DFT results

According to r2SCAN, Zr4C3O (Cmmm, orthorhombic) has an electron-phonon coupling parameter λep of 0.40, a proportion of the total e-ph coupling strength λ carried by the three lowest-lying branches of 14 %, a superconducting critical temperature Tc of 0.63 K, a Tc^aniso of 0.68 K, a superconducting transition temperature from the McMillan formula of 0.75 K and a Tc (Allen-Dynes) of 0.76 K. At the r2SCAN level, spinel CuRh2S4 shows an electron-phonon coupling parameter λep of 0.63, a proportion of the total e-ph coupling strength λ carried by the three lowest-lying branches of 36 %, a superconducting critical temperature Tc of 3.1 K, a Tc^aniso of 3.2 K, a superconducting transition temperature from the McMillan formula of 3.6 K and a Tc (Allen-Dynes) of 3.7 K. In the lab, CuRh2S4 (Fd-3m) shows a superconducting temperature of 4.8 K. At the r2SCAN level, BiSc3Te2 (I4/mmm, tetragonal) shows an electron-phonon coupling parameter λep of 0.56, a proportion of the total e-ph coupling strength λ carried by the three lowest-lying branches of 28 %, a superconducting critical temperature Tc of 1.5 K, a Tc^aniso of 4.1 K, a superconducting transition temperature from the McMillan formula of 1.7 K and a Tc (Allen-Dynes) of 1.8 K. According to r2SCAN, YPt2Sn (P63/mmc) has an electron-phonon coupling parameter λep of 0.32, a proportion of the total e-ph coupling strength λ carried by the three lowest-lying branches of 14 %, a superconducting critical temperature Tc of 0.00 K, a Tc^aniso of 0.00 K, a γ (with electron-phonon mass enhancement) of 5.3 mJ/(K² mol of formula units) and a spin-summed Fermi-level DOS of 0.43 per eV per atom. According to r2SCAN, Sm2Pd2Cd (P4/mbm) has an electron-phonon coupling parameter λep of 0.60, a proportion of the total e-ph coupling strength λ carried by the three lowest-lying branches of 17 %, a superconducting Tc without 4f moments of 1.5 K, a Tc (anisotropic gap, no 4f moments) of 1.9 K, a superconducting transition temperature from the McMillan equation without 4f moments of 1.6 K and an Allen–Dynes Tc neglecting 4f magnetic moments of 1.7 K. At the r2SCAN level, TiW (Amm2, orthorhombic) shows an electron-phonon coupling parameter λep of 0.52, a proportion of the total e-ph coupling strength λ carried by the three lowest-lying branches of 18 %, a superconducting critical temperature Tc of 1.6 K, a Tc^aniso of 1.7 K, a superconducting transition temperature from the McMillan formula of 1.9 K and a Tc (Allen-Dynes) of 1.9 K.